First-principles data

Pt2 Y1 Zn1 (space group R$\bar{3}$m, #166)
functional: r²SCAN
ε″ (interband, 0.5 eV): 67
ε″ (interband, 0.75 eV): 65
ε″ (interband, 1 eV): 42
ε″ (interband, 1.25 eV): 26
ε″ (interband, 1.5 eV): 19
ε″ (interband, 2 eV): 13

R$\bar{3}$m CdCN$_2$(01$\bar{1}$2) on top of I4/mmm BaO$_2$(001)
functional: r2SCAN+rVV10
W$_{sep}$: 0.495 J m-2
minimum distance across the interface d$_{min}$: 2.67 Å
interfacial dipole: 0.426 eV